| crystal | space group | functional | total magnetic moment per atom [Bohr magnetons per atom] |
|---|---|---|---|
| In9Fe4Sc11 | Cmmm, No. 65 | r²SCAN | 0.0 |